Within DFT-PBEsol, wurtzite CdS (P63mc) is found to have a cell volume (Z = 2) of 99.27 Å³.